Calculated properties

ZnBeSi2N4 (I-4); r²SCAN; rms displacement at 298 K (Zn, c): 0.064 Å; rms displacement at 298 K (Zn, perpendicular to c): 0.059 Å; rms displacement at 298 K (Be, c): 0.070 Å; rms displacement at 298 K (Be, perpendicular to c): 0.071 Å; rms displacement at 298 K (Si, c): 0.049 Å; rms displacement at 298 K (Si, perpendicular to c): 0.050 Å
SnLaCsBr6 (P312); HSE; calculated band gap: 4.10 eV
MgIn2O4 (Cm); r²SCAN; electron mass (at 9° from the normal to the ab plane): 0.28 m_e; electron mass (across that direction): 0.25 m_e
Al4Co2HfSc (Amm2); r²SCAN; unscreened plasma energy of free electrons: 3.70 eV; least unscreened plasma energy over polarisations: 2.95 eV; lowest plasmon: 16.69 eV; sunlight absorbed by an opaque piece: 44 %; daylight through a 10 nm film: 22 %; width of hyperbolic range: 0.00 eV
Y4PtPTe2 (P2/m); r²SCAN+rVV10; permittivity at 633 nm (ε1): 6.2; permittivity at 633 nm (ε2): 3.1
AuPd2 (I4/mmm); r²SCAN; electrons per atom (filled shells, Pd 4d): 9.3; band centre from the Fermi level (filled shells, Pd 4d): -2.18 eV; electrons per atom (filled shells, Au 5d): 9.7; band centre from the Fermi level (filled shells, Au 5d): -3.97 eV
CuIr2Zr (P4/mmm); r²SCAN; formation energy: -0.59 eV per atom
Cu6PbO8 (Fm-3m), at 6 GPa; r²SCAN; density of states within about 0.4 eV of the Fermi level: 0.409 states/eV per atom
ScAgBaF6 (P-31c); r²SCAN; bulk over shear modulus: 4.00; longitudinal sound speed: 4.02 km/s; transverse sound speed: 1.74 km/s; mean sound speed: 1.97 km/s; Debye temperature: 223 K; minimum lattice thermal conductivity: 0.61 W/(m K)
HfCuInSe3 (Cmcm); r²SCAN; formation energy: -0.93 eV per atom
Pa2BaCs2O7 (I4/mmm); r²SCAN; electron effective mass: 16.00 electron masses
Sn2Ca3Sr (Pmc21); r²SCAN; mean Bader charge (Sr): 1.32 e; mean Bader charge (Ca): 1.32 e; mean Bader charge (Sn): -2.64 e
amorphous Ti81Hf11Bi8 oxide; r²SCAN+rVV10 (remark: a learned potential made the glass); harmonic heat capacity (100 K): 0.192 J/(g K); harmonic heat capacity (150 K): 0.305 J/(g K); harmonic heat capacity (200 K): 0.395 J/(g K); harmonic heat capacity (250 K): 0.463 J/(g K); harmonic heat capacity (300 K): 0.513 J/(g K); harmonic heat capacity (400 K): 0.577 J/(g K)
Ga2IrSc, slab cut parallel to the (110) plane, film thickness ~8 Å, plane indexed on the ordered lattice, Hf replacing the outermost Sc atoms; HSE; density of states within about 0.2 eV of the Fermi level: 0.394 states/eV per atom
(011) Zn2AgTlAs2Se6 surface (I222); r²SCAN; surface ionization energy: 5.43 eV
Au2SbAsTe2 (Cc); r²SCAN+rVV10; shear modulus: 24 GPa
Cs2MnTiS4 (Fddd); HSE; calculated band gap: 2.28 eV
PtTiGeSi (Pmn21); HSEsol+SOC; calculated band gap: 0.00 eV
Ir4FeSr2Ge3 (P-4m2), uniaxially strained by -0.75% along [110]; PBEsol+DMFT; largest lasting moment of a d shell in the paramagnet: 2.497 μB; largest instantaneous moment of a d shell: 2.733 μB
PbSiGe6 (I-4); r²SCAN; formation energy: 0.10 eV per atom
Ag2PtF6 (R-3); HSE; calculated least direct gap: 4.24 eV; calculated band gap with spin-orbit coupling: 4.20 eV; calculated least direct gap with spin-orbit coupling: 4.25 eV
CeCs3F7 (Cm); r²SCAN shifted to the HSE06 gap; onset of direct absorption at 1 per μm: 5.14 eV; calculated onset above band gap: 0.00 eV; onset of direct absorption at 10 per μm: 5.26 eV; direct absorption at 589 nm: 0.00 per μm; efficiency of an ideal solar cell 0.5 μm thick by direct absorption: 0.0 %
C12H9Cl5FeN3P3 (P21/m); r²SCAN+rVV10; electron effective mass: 5.80 electron masses
VScTe2O8 (P21/c); r²SCAN+rVV10; exfoliation energy: 35.1 meV/Å²; exfoliation energy: 66 meV/atom; layer ionisation energy: 7.60 eV
Cu2ScY2 (P4/mbm); r²SCAN; interband ε2 (0.5 eV): 99; interband ε2 (0.75 eV): 59; interband ε2 (1 eV): 46; interband ε2 (1.25 eV): 28; interband ε2 (1.5 eV): 17; interband ε2 (2 eV): 9.5
2H-VTe2; rVV10; magnetic moment: 0.31 μB per atom
PuCaBa2O6 (C2/m); r²SCAN+U; energy above hull: 0.0 meV/atom; density: 6.75 g/cm³
Co4Nb3Ge4 (Immm); PET-OMat-S (machine-learned potential); volume: 14.1 Å³ per atom
aluminum silicon oxynitride glass (Al0.5Si0.5O0.912N0.559); r²SCAN+rVV10 (remark: a learned potential made the glass); density: 2.92 g/cm³
Mg2SrBa3Si4O14 (Cm); r²SCAN; volume: 14.9 Å³ per atom
half-Heusler ZrIrAs (F-43m); r²SCAN shifted to the HSE06 gap; refractive index at long wavelengths: 3.90; electronic permittivity: 15.2; refractive index at 589 nm: 4.43; onset of direct absorption at 1 per μm: 1.11 eV; calculated onset above band gap: 0.05 eV; onset of direct absorption at 10 per μm: 2.31 eV
P-421m BaS3(100) on R-3m Bi2Se3(0001); r²SCAN+rVV10; work of separation: 0.338 J/m²; shortest distance across: 3.21 Å; interface dipole: -0.0819 eV